r2SCAN+rVV10 gives MgZnTeSe in R3m a specific isochoric heat capacity cv at T = 298 K of 0.317 J/g·K. r2SCAN meta-GGA gives SrBe3O4 in P-62c a specific isochoric heat capacity cv at T = 298 K of 0.677 J/g·K. r2SCAN+rVV10 predicts that BaGeSe3 in Cmce has a specific isochoric heat capacity cv at T = 298 K of 0.267 J/g·K. r2SCAN+U gives Ca2CoF6 in P21/c a specific isochoric heat capacity cv at T = 298 K of 0.770 J/g·K. r2SCAN+U gives Co(VO)2(PO4)2 in P21/c a specific isochoric heat capacity cv at T = 298 K of 0.644 J/g·K. r2SCAN+rVV10 gives Pb2Ti3O8 in C2/m a specific isochoric heat capacity cv at T = 298 K of 0.371 J/g·K. r2SCAN+rVV10 predicts that LiClO4·3H2O in P63mc has a specific isochoric heat capacity cv at T = 298 K of 1.31 J/g·K. r2SCAN meta-GGA predicts that Gd3CuSiS7 in P63 has a specific isochoric heat capacity cv at T = 298 K of 0.340 J/g·K. r2SCAN meta-GGA predicts that MgZnPtO4 in Imma has a specific isochoric heat capacity cv at T = 298 K of 0.368 J/g·K. r2SCAN+rVV10 gives BiMnSe2Br in Pnma a specific isochoric heat capacity cv at T = 298 K of 0.241 J/g·K. r2SCAN+rVV10 gives CuCd2GaTe4 in I-42m a specific isochoric heat capacity cv at T = 298 K of 0.223 J/g·K. r2SCAN meta-GGA predicts that potassium nitrate in R3m has a specific isochoric heat capacity cv at T = 298 K of 0.830 J/g·K. r2SCAN meta-GGA gives Er2O2(CN2) in P-3m1 a specific isochoric heat capacity cv at T = 298 K of 0.309 J/g·K. r2SCAN+U+rVV10 gives cobalt(II) tetrafluoroborate in C2/c a specific isochoric heat capacity cv at T = 298 K of 0.806 J/g·K. r2SCAN meta-GGA gives Ba2Sb2O5 in P21/c a specific isochoric heat capacity cv at T = 298 K of 0.322 J/g·K. r2SCAN meta-GGA gives Sn3(P2O7)2 in P21/c a specific isochoric heat capacity cv at T = 298 K of 0.488 J/g·K. r2SCAN+rVV10 predicts that AuPS2 in Pm has a specific isochoric heat capacity cv at T = 298 K of 0.295 J/g·K. r2SCAN meta-GGA gives Pb3(IO3)2Cl4 in C2/c a specific isochoric heat capacity cv at T = 298 K of 0.292 J/g·K. r2SCAN meta-GGA gives Nd3GaO6 in Cmc21 a specific isochoric heat capacity cv at T = 298 K of 0.338 J/g·K. r2SCAN+rVV10 gives Cu3TaTe3S in R3m a specific isochoric heat capacity cv at T = 298 K of 0.240 J/g·K.